r²SCAN gives the (0001) surface plane of Ta<sub>4</sub>MnS<sub>8</sub> in P6<sub>3</sub>/mmc (terminated by a half layer of Mn over 4 S) a surface energy σ of 0.5 J m-2. r²SCAN+rVV10 gives X1 oxyorthosilicate-structured La<sub>2</sub>SiO<sub>5</sub>(100) with an Au(111) overlayer (remark: this method failed a lab check: a work of adhesion's change between two substrates) a work of separation of 0.790 J m-2, an effective work of adhesion min(W<sub>sep</sub>, 2γ_metal) of 0.794 J m-2 and a Young–Dupré contact angle of 111 degrees. r²SCAN+rVV10 predicts that AuBiSrSe<sub>3</sub> in P2<sub>1</sub>/m has an absorption cross section per particle volume (C<sub>abs</sub>/V) for a small sphere immersed in water, 400 to 700 nm of 5.3 μm²/μm³ and an absorption cross section per particle volume (C<sub>abs</sub>/V) for a small sphere immersed in water, 700 to 1350 nm of 2.6 μm²/μm³. r²SCAN predicts that CaRhCuSi2 in #119 has an absorption cross section per particle volume (C<sub>abs</sub>/V) for a small sphere immersed in water, 400 to 700 nm of 29 μm²/μm³ and an absorption cross section per particle volume (C<sub>abs</sub>/V) for a small sphere immersed in water, 700 to 1350 nm of 5.0 μm²/μm³. LDA predicts that CF<sub>3</sub>I in Cmce (at a pressure of 1.5 GPa) has a directionally averaged hole effective mass (harmonic mean) of 1.388 mₑ. r²SCAN gives AlPtRuSc in Pmmm a density of states at the Fermi level of 0.18 per eV per atom. r²SCAN predicts that AlGa<sub>2</sub>Ta in I-4m2 has a PDOS(E<sub>F</sub>) of tantalum 5d orbitals per eV per atom of Ta of 0.44, a PDOS(E<sub>F</sub>) of gallium 4s orbitals per eV per atom of Ga of 0.001, a PDOS(E<sub>F</sub>) of gallium 4p orbitals per eV per atom of Ga of 0.030 and a PDOS(E<sub>F</sub>) of aluminum 3p orbitals per eV per atom of Al of 0.028. r²SCAN gives the (101) surface plane of B19 AuTi martensite (terminated by a half layer of Au over Au and, on the other side, terminated by a half layer of Au over Ti) an average surface energy of 1.95 J m-2 and a tensile surface stress averaged over both faces and all in-plane directions of 1.0 N/m. r²SCAN gives Na<sub>3</sub>SiO<sub>3</sub>(OH)·H<sub>2</sub>O in P2<sub>1</sub>/c a frequency of the most intense IR-active phonon of 3151 1/cm, an absolute infrared intensity of the most intense band of 2164 km/mol, a total infrared intensity of 10957 km/mol and a max. polar LO freq. of 3219 1/cm. r²SCAN+rVV10 predicts that CoYbFrSe<sub>3</sub> in Cmcm has a Co–Se nearest-neighbor distance of 2.38 angstrom, an Yb–Se nearest-neighbor distance of 2.81 angstrom and a Fr–Se nearest-neighbor distance of 3.67 angstrom. r²SCAN gives Pt<sub>4</sub>PdLa<sub>2</sub>Sb<sub>3</sub> in P-4m2 a V<sub>zz</sub>(La) of -0.39 ×10²¹ V/m², an absolute value of the nuclear quadrupole coupling constant of lanthanum of 1.92 MHz, a highest NQR transition frequency for La of 0.403 MHz, a V<sub>zz</sub>(Pd) of 3.12 ×10²¹ V/m² and an EFG asymmetry (Pd) of 0.00. HSE gives InAcO<sub>2</sub>Se in P2<sub>1</sub>/m a calculated smallest direct gap of 2.68 eV, a calculated band-gap energy (incl. SOC) of 2.50 eV and a calculated minimum direct band gap with spin-orbit coupling of 2.61 eV.